First-principles data

r2SCANh, of the electrons alone, at long wavelengths run on TlTaO₄ (P2/c) finished: optical birefringence = 0.124, refraction index = 2.245